Calculated properties

Formula & Symmetry & Method & Result \\
\hline
SrCu(SO4)2 & P-1 & r²SCAN & unit cell volume (Z = 1) 141.6 Å³ \\
Cs$_2$AgIBr$_2$ & Pnma & HSEsol & cell volume V 959.8 Å³; number of formula units Z 4 \\